First-principles data

At the r²SCAN level, rhombohedral NaTbO₂ (space group R3̄m) shows a cell volume (hexagonal axes) of 167.6 Å³ and a number of formula units Z of 3.
At the LDA level, CuAl (space group P-6m2) shows a cell volume of 25.68 Å³ and a number of formula units Z of 1.